Computed values

| compound | space group | system | functional | remark | E_form [eV] |
|---|---|---|---|---|---|
| NbNi2 | P63/mmc | neutral Ni vacancy (site 2 of 2), 36-atom cell, Ni-rich | MACE-MPA-0 (machine-learned potential) | - | 1.81 |
| Gd3Al5O12 | Ia-3d | neutral O vacancy, O-rich | r²SCAN | - | 6.93 |
| triclinic Pb7SnSe8 | P-1 | neutral V_{Se} center (site 3 of 4), 32-atom supercell, referenced to the pure elements | PBEsol | doubtful | 2.06 |
| orthorhombic ordered Hf0.25Zr0.75O2 | C222 | neutral V_{O} center (site 3 of 3), 36-atom supercell, referenced to the pure elements | MACE-MPA-0 (machine-learned potential) | - | 5.83 |
| CuI | - | neutral I_{Cu} center in a sheet, 36-atom cell, I-rich growth conditions | PBEsol | doubtful: a label or description may not fit the structure that was computed | -0.14 |
| trigonal Rb2W3O9(TeO3) | P31c | neutral V_{O} center, O-rich chemical potential, lattice site 6c, frac. coords. [0.13, 0.26, 0.88] | r²SCAN | - | 3.20 |
| melilite-type Ba2MgSi2O7 | - | neutral V_{Mg} center, μ_Mg at the Mg-rich limit | r²SCAN | - | 10.36 |
| monoclinic ordered PbS0.75Se0.25 | P2/m | neutral V_{S} center (site 2 of 3), 32-atom supercell, referenced to the pure elements | SevenNet-l3i5 (machine-learned potential) | doubtful: it includes the strain energy of another functional's geometry | 2.04 |